First-principles data

## RbCdPO₄ (#11), temperature: 300 K
r2SCAN meta-GGA results
median mean free path of heat carriers: 9.1 nm
median group speed of heat-conducting phonon modes: 2.0 km/s
median τph (heat carriers): 4.3 ps

## CaNi₂O₃(O₂) (#59), temperature: 600 K
r2SCAN+U results
median mean free path of heat carriers: 20 nm
median group speed of heat-conducting phonon modes: 3.5 km/s
median τph (heat carriers): 4.6 ps

## La₃CuSnSe₇ (#173), temperature: 600 K
r2SCAN+rVV10 results
median mean free path of heat carriers: 21 nm
median group speed of heat-conducting phonon modes: 2.0 km/s
median τph (heat carriers): 8.8 ps

## AgBi₂RuO₆ (#146), temperature: 300 K
r2SCAN meta-GGA results
median mean free path of heat carriers: 10 nm
median group speed of heat-conducting phonon modes: 1.7 km/s
median τph (heat carriers): 4.3 ps